{"compound": "IrSb2", "space_group": "Pnnm", "method": "r²SCAN", "N(E_F) [per eV per atom]": 0.31}
{"compound": "ZnZr(SO4)3", "space_group": "R3c", "method": "r²SCAN", "average volume per atom [Å³ per atom]": 14.7}